AlB4N3P2 (space group R3m, rhombohedral)
functional: HSE06
computed minimum direct band gap: 2.235 eV